Computed values

tetragonal HfSiS(001) contact to cubic CaS(100) by r2SCAN+rVV10 with HSE06 band edges (remark: this method failed a lab check: a barrier's change between two metals on one substrate) => Φ_Bn 2.61 eV, Φ_Bp 0.783 eV
ZrY₃O₆ (R-3, #148) by r2SCAN+rVV10 => magnetic moment per atom 0.00 Bohr magnetons per atom